DFT results

orthorhombic TlEuPS₄ (Pnma) by r2SCAN+rVV10 => electric field gradient Vzz at P -0.33 ×10²¹ V/m², P-site field-gradient asymmetry parameter 0.15
orthorhombic La₃CuGe₃ (Imm2) by DFT-r2SCAN => plasma frequency 1.81 eV, √⟨v_F²⟩ 2.54 ×10⁵ m/s, electrical resistivity times electron MFP 43.2 ×10⁻¹⁶ Ω m², minimum plasma frequency 0.48 eV, maximum plasma frequency 2.83 eV, resistivity scaling figure of merit ρλ for the best axis 19.3 ×10⁻¹⁶ Ω m²
CdGeTeO6 (P312) by BEEF-vdW (remark: doubtful) => harmonic mean of the directional hole effective masses 4.398 m_0
monoclinic LaHgO₂Br (P2₁/m) by DFT-r2SCAN => electron effective mass m* 0.54 m_0
orthorhombic Sc₃SbO₇ (C222₁), (011) face, outermost layer 3 O, subsurface O, from the bulk band edges by DFT-HSE06 => surface ionization energy 7.88 eV
trigonal LiCoSe₂ (P-3m1) by DFT-r2SCAN => cobalt 3d occupation number per atom 7.7, occupied Co 3d band centre relative to the VBM -1.76 eV, selenium 4p occupation number per atom 4.7, occupied Se 4p band centre relative to the VBM -3.43 eV
monoclinic ZnN₆ (P2₁/c), uniaxial strain ∥ [010]: -0.75% by HSE06+D3(BJ) => computed E_gap 5.00 eV
rhombohedral Zr₄CrN₅ (R-3m) by DFT-r2SCAN => density of electronic states g(E) within roughly 0.2 eV on either side of the Fermi level 0.299 states/eV per atom, spin polarisation of the electronic states near the Fermi level -11.83 %, largest local magnetic moment (spin contribution) 2.576 Bohr magnetons
tetragonal Mg₄Pt₅Al (P4/mmm) by DFT-r2SCAN => avg. Bader vol. (Mg) 5.2 Å3, avg. Bader vol. (Pt) 25.5 Å3, avg. Bader vol. (Al) 4.5 Å3
Zn2V3O8 (P1) by r2SCAN+U => stiffness matrix element C45 2.0 GPa, stiffness matrix element C46 7.1 GPa, stiffness matrix element C56 25.9 GPa
monoclinic La(OH)Se (P2₁/m) by DFT-r2SCAN => avg. Bader vol. (La) 20.8 Å3, avg. Bader vol. (O) 16.2 Å3, avg. Bader vol. (H) 3.0 Å3, avg. Bader vol. (Se) 39.1 Å3
BaAu2(SO4)4 (C2/m), at 600 K by DFT-r2SCAN => a-axis phonon thermal conductivity κph 0.45 W/mK, lattice part of the thermal conductivity along c 0.67 W/mK
tetragonal ZrZn₁₁ (I4₁/amd) by DFT-r2SCAN => lightness (L*) 83, redness (a*) 0.00, CIELAB b* -3, chroma C* 3
trigonal Ce₂HfO₆ (P-3m1), uniaxial strain ∥ [0001]: -1% by LAK (remark: doubtful) => electron effective mass m* 4.69 m_0
monoclinic TaVO₄ (P2₁/c) by r2SCAN+U => u_rms(O) along a at 298 K 0.072 Å, √⟨u_b²⟩ of O at 298 K 0.075 Å, root mean square atomic displacement (O, ∥ c, 298 K) 0.073 Å
trigonal Pb₂Bi₂Te₂Se₃ (P-3m1) by r2SCAN+rVV10 => V/N 31.2 Å^3/atom
tetragonal PbVO₄ (I4₁/a) by r2SCAN+U => V/N 12.5 Å^3/atom
orthorhombic indium titanate (In₂TiO₅) (Cmcm) by DFT-r2SCAN => stiffness matrix element C44 60.7 GPa, stiffness matrix element C55 72.9 GPa, stiffness matrix element C66 26.4 GPa
rhombohedral Sr₂SeS (R-3m) by DFT-r2SCAN => net magnetization 0.00 μB/atom
triclinic Y₂MoO₃(SeO₃)₃ (P-1), Y self-interstitial (Yᵢ) by DFT-HSE06 => charge-state transition level (3+/+) referenced to the VBM 2.04 eV, charge-state transition level (3+/+) under the CBM 2.14 eV, charge-state transition level (+/0) referenced to the VBM 3.16 eV, charge-state transition level (+/0) under the CBM 1.03 eV
monoclinic stannic selenite (Sn(SeO₃)₂) (P2₁/c) by DFT-HSE06 => electronic dielectric constant 3.21, index of refraction 1.79, optical anisotropy Δn 0.132, sub-bandgap reflectance 0.081, αe 13.7 Å³ per formula unit
orthorhombic SrRu₂Ge₂ (Fddd) by DFT-r2SCAN => electric field gradient Vzz at Sr 6.31 ×10²¹ V/m², Sr-site field-gradient asymmetry parameter 0.62, Sr quadrupolar coupling constant CQ (absolute value) 46.5 MHz, highest nuclear quadrupole resonance frequency of strontium 7.51 MHz, electric field gradient Vzz at Ru 7.20 ×10²¹ V/m², Ru-site field-gradient asymmetry parameter 0.16
orthorhombic MgIn₂GeN₄ (Pmm2) by vdW-DF3-opt1 => density of electronic states g(E) within roughly 0.2 eV on either side of the Fermi level 0.052 states/eV per atom
monoclinic BaPb₄Zr₂Ti₃O₁₅ (Pm) by DFT-r2SCAN => V/N 13.7 Å^3/atom
cubic TiCrNiAl (F-43m) by DFT-PBEsol => lowest zone-centre optic mode frequency (negative when imaginary) 215.9 1/cm
Ru2MnSn (Fm-3m), (110) surface, ending in Ru2MnSn over Ru2MnSn by DFT-r2SCAN => mean tensile surface stress (τ11 + τ22)/2 2.9 N/m
cubic BaSrNb₂O₆ (Fm-3m), external pressure of 7.5 GPa by DFT-r2SCAN => lowest zone-centre optic mode frequency (negative when imaginary) 70.93 1/cm
monoclinic Ti₂CuGe₂ (C2/m) by DFT-r2SCAN => volume-specific absorption cross-section σ_abs/V of a small sphere in H₂O (400–700 nm) 14 μm²/μm³, volume-specific absorption cross-section σ_abs/V of a small sphere in H₂O (700–1350 nm) 5.2 μm²/μm³
W₇₆La₂₄ amorphous alloy by DFT-r2SCAN (remark: a learned potential made the glass; the alloy has partly unmixed; this method failed its lab check) => κ_tot at 600 K 10.3 W/mK
hexagonal Zr(10-11)/η′-Cu₆Sn₅(110) interface by r2SCAN+rVV10 => work of separation 3.07 J/m^2, minimum distance across the interface d_min 2.62 Å, contact potential Vc -0.37 eV
monoclinic Mg₂Hg₂ZnS₅ (Cm) by PET-OMat-S (machine-learned potential) => ΔEf -0.77 eV/atom
tetragonal aluminium sulphide, Tm-on-Al substitution (Tm_Al), lattice site 16h, frac. coords 0 0.02 0.67, in the growth limit where the defect forms most readily by r2SCAN with HSE06 band edges => energy of defect formation with the Fermi level at the gap centre 0.81 eV